Within r²SCAN, orthorhombic Zn2Ag3Cu3 [#38] is found to have a DOS at E_F of 0.25 per eV per atom.
Within r²SCAN, Gd2Co2Hg [Cmmm] is found to have a DOS at E_F of 0.69 per eV per atom.
Within r²SCAN, tetragonal NiMo4Nb5 [#123] is found to have a DOS at E_F of 0.74 per eV per atom.
Sc2Mg3Fe2 [Cmmm] was studied in r²SCAN, where its DOS at E_F equals 0.42 per eV per atom.
hexagonal Ni4MgB [#191] was studied in r²SCAN, where its DOS at E_F equals 0.60 per eV per atom.
Y2IrIn8 [P4/mmm] was studied in r²SCAN, where its DOS at E_F equals 0.36 per eV per atom.
hexagonal Sn3MgLa5 [#193] was studied in r²SCAN, where its DOS at E_F equals 0.55 per eV per atom.
tetragonal GaPt5Mn [#123] was studied in r²SCAN, where its DOS at E_F equals 0.69 per eV per atom.
Within r2SCAN+rVV10, KCeVS4 [P21/m] is found to have a DOS at E_F of 0.32 per eV per atom.
Within r2SCAN+rVV10, monoclinic V7Te12 [#12] is found to have a DOS at E_F of 0.25 per eV per atom.
Within r²SCAN, Mg6IrIn2 [P-62m] is found to have a DOS at E_F of 0.30 per eV per atom.
Within r2SCAN+rVV10, orthorhombic Sb3As [#25] is found to have a DOS at E_F of 0.086 per eV per atom.
monoclinic IrNiLa2 [#11] was studied in r²SCAN, where its DOS at E_F equals 0.55 per eV per atom.
Within r²SCAN, tetragonal AgMgLa2 [#123] is found to have a DOS at E_F of 0.88 per eV per atom.
tetragonal AgRh2Si [#123] was studied in r²SCAN, where its DOS at E_F equals 0.46 per eV per atom.
Y2Cu4AlSi3 [P-4m2] was studied in r²SCAN, where its DOS at E_F equals 0.29 per eV per atom.
Within r²SCAN, tetragonal CuYAs2 [#129] is found to have a DOS at E_F of 0.21 per eV per atom.
orthorhombic Y5Si2Se2 [#64] was studied in r²SCAN, where its DOS at E_F equals 0.63 per eV per atom.
Within r²SCAN, Hf2TaNi9 [P4/mmm] is found to have a DOS at E_F of 0.87 per eV per atom.
Within r²SCAN, Ba2Pt4Sn3Ge [P-4m2] is found to have a DOS at E_F of 0.47 per eV per atom.
trigonal Ir3Si2 [#164] was studied in r²SCAN, where its DOS at E_F equals 0.20 per eV per atom.
Within r²SCAN, orthorhombic Ga2In8Ag [#71] is found to have a DOS at E_F of 0.42 per eV per atom.
Within r²SCAN, monoclinic Zn4Sr3Ge2 [#12] is found to have a DOS at E_F of 0.43 per eV per atom.
orthorhombic In8Pd3Ba3 [#71] was studied in r²SCAN, where its DOS at E_F equals 0.28 per eV per atom.